According to r2SCAN, AgAuTe (No. 216) has a conventional cell volume (Z = 4) of 286.7 Å³ and a volume per atom of 23.89 Å³.